Simulation summary

Hf2Ti3N4 (space group P-3m1), interstitial H | r2SCAN | binding energy of a single interstitial H atom 0.90 eV | relaxation volume Ω_rel of an interstitial hydrogen atom 1.4 Å3 | change in total magnetic moment of the cell on adding one H atom 0.00 Bohr magnetons
Zn2Hg2SeTe3 (space group P3m1) | PBE0 | calculated bandgap energy 0.96 eV
NiCo3Rh2Ti2 (space group Fmmm), +2.4% strain along the [001] axis, no transverse cell relaxation | r2SCAN | mean distance to the closest neighbouring atom 2.569 Å | distance from cobalt to the closest atom in its first coordination shell 2.569 Å | distance from cobalt to the furthest atom in its first coordination sphere 2.626 Å
BiO2 (space group C2/c), O migration by the vacancy mechanism, charge: -2, path: the easiest | HSE06 on a learned potential's paths | migration barrier 0.55 eV
lithium metasilicate (100) with a CuZn(110) overlayer | r²SCAN+rVV10 (remark: this method failed a lab check: a work of adhesion's change between two substrates) | interfacial work of separation 0.47 J/m2 | work of adhesion (lesser of the work of separation and twice the metal surface energy) 0.47 J/m2 | equilibrium contact angle 135 °
AlInMnS4 (space group I-4) | r²SCAN and HSE06 (remark: signs depend on the cell's orientation) | piezoelectric modulus e14 0.16 C m⁻² | piezoelectric modulus e15 0.01 C m⁻² | piezoelectric modulus e31 -0.03 C m⁻² | piezoelectric modulus e36 0.28 C m⁻²
Cu2NaKRb2Sb2 (space group Pm) | PBEsol (remark: doubtful: it relaxed to a cell whose proportions differ from the given one's by over 8%) | formation energy per atom -0.24 eV/atom
Cm2CBr2 (space group P-3m1) | r²SCAN+rVV10 | total magnetic moment 14 μB per formula unit | Js 1.31 T | spin polarization at the Fermi level 100 %
ZnSr2Ba8 (space group Immm) | r2SCAN | log-log slope of magnetic moment versus volume -0.08 | bulk modulus B 9.4 GPa
Ni3Co3Ti2 (space group P63/mmc) | r2SCAN | volume per atom 11.5 A^3/atom
fcc platinum, +1% isotropic strain within the (110) plane | HSE06 | electronic density of states near the Fermi level (within about 0.2 eV) 1.362 states/eV per atom | ⟨vF⟩ 5.153 10⁵ m/s | elastic strain energy 0.734 meV atom⁻¹ | mean in-plane normal stress in the tension-positive convention 1.761 GPa
Pt2Ni3Ru (space group P3m1), lattice fixed to that of RuNi3Cu2 | BLYP | net spin moment 0.24 μB/atom